r²SCAN run on BiAlTeO6 (space group P-31c) finished: electronic permittivity = 4.43, ionic permittivity = 18.2, refractive index = 2.11, birefringence = 0.034, reflectance below the gap = 0.127, electronic polarisability = 14.3 Å³ per formula unit
HSE06 run on NbVO4 (space group I41md) finished: electronic permittivity = 5.62, refractive index = 2.37, birefringence = 0.023, reflectance below the gap = 0.165, electronic polarisability = 9.63 Å³ per formula unit
r2SCAN+U and HSE06 run on CrTa2O6 (space group P21/c) finished: electronic permittivity = 5.63, ionic permittivity = 25.6, refractive index = 2.37, birefringence = 0.043, reflectance below the gap = 0.166, electronic polarisability = 15.1 Å³ per formula unit
r2SCAN and PBEsol+U run on Zn4MnSe4S (space group Imm2) finished: electronic permittivity = 6.91, ionic permittivity = 3.00, refractive index = 2.63, birefringence = 0.029, reflectance below the gap = 0.202, electronic polarisability = 35.6 Å³ per formula unit
HSE06 run on Li2ZnI4 (space group Pnma) finished: electronic permittivity = 3.93, refractive index = 1.98, birefringence = 0.050, reflectance below the gap = 0.109, electronic polarisability = 25.6 Å³ per formula unit
HSE06 run on InHf3F15 (space group R-3c) finished: electronic permittivity = 2.44, refractive index = 1.56, birefringence = 0.001, reflectance below the gap = 0.048, electronic polarisability = 18.0 Å³ per formula unit
r2SCAN+U and HSE06 run on CrGeSbO6 (space group P42nm) finished: electronic permittivity = 4.24, ionic permittivity = 6.92, refractive index = 2.06, birefringence = 0.130, reflectance below the gap = 0.120, electronic polarisability = 11.5 Å³ per formula unit
HSE06 run on Ba2YGaS5 (space group Cmc21) finished: electronic permittivity = 4.93, refractive index = 2.22, birefringence = 0.095, reflectance below the gap = 0.144, electronic polarisability = 31.7 Å³ per formula unit